First-principles data

Co2Nb2Mg (P4/mbm)
functional: r2SCAN
states at the Fermi level: 0.47 per eV per atom

Pt2Pd3Fe4 (C2/m)
functional: r2SCAN
states at the Fermi level: 0.68 per eV per atom

Y3Co6Al2 (Im-3m)
functional: r2SCAN
states at the Fermi level: 0.82 per eV per atom

BiGa2As (P-4m2)
functional: r²SCAN+rVV10
states at the Fermi level: 0.007 per eV per atom

Ga4AuPdY2 (Amm2)
functional: r2SCAN
states at the Fermi level: 0.24 per eV per atom

Bi2Rh (Pnnm)
functional: r²SCAN+rVV10
states at the Fermi level: 0.30 per eV per atom

CoTaGe (Pnma)
functional: r2SCAN
states at the Fermi level: 0.22 per eV per atom

InMg3Ca2 (R-3m)
functional: r2SCAN
states at the Fermi level: 0.59 per eV per atom

Au7Ag5 (C2/m)
functional: r2SCAN
states at the Fermi level: 0.26 per eV per atom

ZnAu2Ba (Pnma)
functional: r2SCAN
states at the Fermi level: 0.43 per eV per atom

IrY4Si3 (Pmm2)
functional: r2SCAN
states at the Fermi level: 0.61 per eV per atom

Rh3NdC (Pm-3m)
functional: r2SCAN
states at the Fermi level: 0.13 per eV per atom